Simulation summary

Crystal; Symmetry; Case; observed; Functional; Result
Tl4TiO4; I-4; -; -; HSE06; ΔH_f -1.42 eV atom⁻¹
CuMnF6; P-1; -; -; r2SCAN+U; "theoretical density 4.18 g/cm³; energy relative to competing phases -47 meV atom⁻¹"
3C-silicon carbide; F-43m; +3% (110) biaxial strain, out-of-plane dimension fixed; unstrained SiC (3C, F-43m): band gap 2.23 eV (298 K, indirect); HSE06@PBE; calculated electronic band gap 2.10 eV
sulvanite-type copper tantalum sulfide; -; temperature: 300, bands: hse06, carriers: electrons, doping: 19; -; phonons at Γ and the response to a field (r2SCAN); "static dielectric constant used in AMSET 6.1; effective PO phonon energy ħω_PO 47 meV"